Computed values

HSE06+SOC gives holes in LiMgAsO4 [Pnma] a thermoelectric power (TEP) at 600 K with doping of 1e+18 per cubic centimetre of 741 μV/K, a thermoelectric power (TEP) at 600 K with doping of 1e+19 per cubic centimetre of 543 μV/K, a thermoelectric power (TEP) at 600 K with doping of 1e+20 per cubic centimetre of 347 μV/K and a thermoelectric power (TEP) at 600 K with doping of 1e+21 per cubic centimetre of 165 μV/K.

DD-RSH-CAM predicts that interstitial Ag in Ag2SiSe3 [P21/c] has a (1+/0) defect level above the top of the valence band of 2.14 eV and a (1+/0) defect level below the bottom of the conduction band of 0.02 eV.

HSE06 predicts that the neutral nitrogen self-interstitial (Nᵢ) in Al₆InScN₈ [C2/m, #12] (32-atom host supercell) has a calculated widest band gap in the vicinity of the Fermi level of 1.002 eV and a calculated occupied-unoccupied gap of 0.000 eV.

r2SCAN predicts that CoGe2 [Fm-3m] has a crystallographic density Dx of 7.72 g/cc, a cohesive energy of the solid of 4.17 eV/atom and a total density of states (TDOS) at EF of 0.415 per eV per atom. Experiment gives CoGe2 (face-centered orthorhombic) a density of 7.5 g/cm³.

r2SCAN predicts that EuSrSi [Pnma, #62] has a Eu NQCC (absolute value) of 118 MHz, a highest-frequency Eu NQR line of 34.8 MHz, a principal component of the electric field gradient at the silicon site of 0.65 ×10²¹ V/m² and an electric field gradient asymmetry η at the silicon nucleus of 0.02.

PBEsol gives CsRb3Cu2Sn2 [Pm] (+1% biaxial strain in the (010) plane) a cell volume per atom of 39 Å3/atom.

HSE06+SOC gives CB electrons in InBi₃O₇ [C222₁, #20] a peak thermoelectric power factor per relaxation time at 300 K of 25 ×10¹⁰ W/(m K² s), a peak thermoelectric power factor per relaxation time at 600 K of 35 ×10¹⁰ W/(m K² s) and a peak thermoelectric power factor per relaxation time at 900 K of 34 ×10¹⁰ W/(m K² s).

HSE06+SOC gives electrons in Ag2HgGeTe2S2 [C2] a peak thermoelectric power factor per relaxation time at 300 K of 3.7 ×10¹⁰ W/(m K² s), a peak thermoelectric power factor per relaxation time at 600 K of 13 ×10¹⁰ W/(m K² s) and a peak thermoelectric power factor per relaxation time at 900 K of 25 ×10¹⁰ W/(m K² s).

HSE06 predicts that TaCuSr₂O₆ [Fm-3m, #225] has a calculated Eg (direct) of 2.54 eV and a calculated Eg (with SOC) of 2.43 eV.

r2SCAN+rVV10 gives a-SnO₂-In₂O₃-Ga₂O₃ (molar ratio 77.3:14.7:8) (remark: a learned potential made the glass) a mean Z*_Ga of 3.10 e, a mean Z*_In of 3.34 e, a mean Z*_O of -2.07 e and a mean Z*_Sn of 4.07 e.

HSE12s predicts that Pt₃CoY₂Si₄ [P-4m2, #115] has a N(E) within ~0.2 eV of EF of 0.348 states/eV per atom, a spin polarisation in the vicinity of the Fermi level of -5.53 % and a highest spin moment of any atom of 1.961 Bohr magnetons.

a learned potential predicts that a-SiO₂–MgO (92 mol% SiO₂, 8 mol% MgO) has a dens. of 2.236 g/cc, a total atomic number density of 67.197 atoms/nm³ and an average coordination number of the cations of 4.031.

HSE06 predicts that the nitrogen self-interstitial (Nᵢ) in a-Si₄₀N₄₀O₂₀ (remark: this method missed its lab check in oxides; a learned potential made the glass; only 3 of 6 sites gave a value) has a spread (1σ) across sites of the vertical defect level above Ev for charge -2 to -1 of 0.29 eV.

r2SCAN with independent particles and HSE06's gap gives orthorhombic lutetium molybdate an Abbe value of 28.9, a polarization anisotropy of the absorption onset of 0.06 eV, an independent-particle electronic dielectric constant of 3.22, a maximum theoretical power conversion efficiency (PCE) of a solar absorber layer 500 nm thick of 0.0 % and an optical absorption coefficient α at 589 nm of 0.00 per μm.

r2SCAN+rVV10 gives amorphous Ge35Se65 (remark: a learned potential made the glass; this method failed its lab check; its conductivities tend to be low) a harmonic Allen-Feldman heat conductivity at 300 K of 0.157 W/m·K and a thermal diffusivity (300 K) of 0.122 mm²/s.

HSE06+SOC predicts that electrons in Ge2Sb2Se5 [P-3m1] has a thermoelectric power (TEP) at 300 K with doping of 1e+18 per cubic centimetre of -291 μV/K, a thermoelectric power (TEP) at 300 K with doping of 1e+19 per cubic centimetre of -131 μV/K and a thermoelectric power (TEP) at 300 K with doping of 1e+20 per cubic centimetre of -46 μV/K.

r2SCAN+rVV10 gives ScRb₄SbCl₁₂ [P4/mmm, #123] a valence-band separation Ev1 − Ev2 of 0.11 eV.

r2SCAN gives Ga₃AgHf₂ [Cm, #8] an absorption cross section per unit volume of a small sphere in water from 400 to 700 nm of 12 μm²/μm³ and an absorption cross section per unit volume of a small sphere in water from 700 to 1350 nm of 5.4 μm²/μm³.

r2SCAN with HSE06 band edges gives the oxygen self-interstitial (Oᵢ) in gamma-magnesium orthogermanate (in the growth environment that most promotes this defect) (remark: further charges may be stable) a defect formation energy of the +1 charge state for EF at the valence band edge of 2.67 eV, a defect formation energy of the 0 charge state for EF at the valence band edge of 3.99 eV, a defect formation energy of the -1 charge state for EF at the valence band edge of 8.32 eV and a defect formation energy of the -2 charge state for EF at the valence band edge of 12.48 eV.

HSE06 gives AuCaBaSb [F-43m, #216] an electronic dielectric constant of 19.3, an index of refraction of 4.40, a birefringence Δn of 0.000, a reflectivity below the band gap of 0.396 and an electronic dipole polarizability of 24.9 Å³ per formula unit.

r2SCAN gives CdPbCaO₂ICl [Cm, #8] a cell volume per atom of 23 Å3/atom.

r2SCAN gives columbite-type MgV2O6 [Pbcn] a bulk modulus K of 149 GPa.

PBEsol gives ZnBa₂O₂Cl₂ [C2/m, #12] (remark: doubtful) a directionally averaged hole effective mass (harmonic mean) of 2.711 m_e.

HSE06 predicts that willemite (zinc silicate) has a formation energy of -2.2 eV/atom. As measured, Zn2SiO4 (R-3) has a formation enthalpy of -1636.8 kJ/mol, or -2.4235 eV/atom (phenakite type).

r2SCAN gives NpScAcO₆ [P-31c, #163] a calculated Eg (direct) of 2.17 eV and a calculated Eg (with SOC) of 1.81 eV.

r2SCAN predicts that Cr₃Al₂CoS₈ [R3m, #160] (T/K = 300) has a κL along a of 14 W/m·K, a LTC along the b-axis of 14 W/m·K and a lattice thermal conductivity along the c axis of 11 W/m·K.

r2SCAN gives CaSr₅ [Cmmm, #65] (remark: metallic, and in good metals electrons carry most of the heat) a B/G of 2.35, a longitudinal acoustic velocity of 2.83 km s⁻¹, a transverse speed of sound of 1.47 km s⁻¹, an average elastic wave velocity vm of 1.65 km s⁻¹, a Debye temperature θD of 130 K and a minimum lattice thermal conductivity of 0.22 W/m·K.

r2SCAN gives Rb₂GeTe₃O₁₂ [R-3m, #166] a principal component of the electric field gradient at the rubidium site of 0.88 ×10²¹ V/m², an electric field gradient asymmetry η at the rubidium nucleus of 0.00, a Rb NQCC (absolute value) of 2.83 MHz, a highest-frequency Rb NQR line of 1.42 MHz, a principal component of the electric field gradient at the germanium site of -0.88 ×10²¹ V/m² and an electric field gradient asymmetry η at the germanium nucleus of 0.00.

r2SCAN with HSE06 band edges gives a fluorine dopant on an oxygen site (FO) in Rb₂CdSe₂O₆ [R-3m, #166] (in the growth environment that most promotes this defect) a formation energy (EF = Eg/2) of 1.30 eV.

r2SCAN gives Ti8Pd3Ag [P4/mmm] an ε″ (interband, 0.5 eV) of 36, an ε″ (interband, 0.75 eV) of 42, an ε″ (interband, 1 eV) of 35, an ε″ (interband, 1.25 eV) of 34, an ε″ (interband, 1.5 eV) of 38 and an ε″ (interband, 2 eV) of 26.

r2SCAN predicts that PtIrMo [Imm2, #44] has a Mo 4d PDOS at EF (states/eV/Mo atom) of 0.73, an Ir 5d PDOS at EF (states/eV/Ir atom) of 0.54 and a Pt 5d PDOS at EF (states/eV/Pt atom) of 0.36.

r2SCAN gives In₂Ir₃Hf₂ [R-3m, #166] a principal component of the electric field gradient at the hafnium site of 23.4 ×10²¹ V/m², an electric field gradient asymmetry η at the hafnium nucleus of 0.00, a Hf NQCC (absolute value) of 1904 MHz, a highest-frequency Hf NQR line of 408 MHz, a principal component of the electric field gradient at the indium site of -9.44 ×10²¹ V/m² and an electric field gradient asymmetry η at the indium nucleus of 0.00.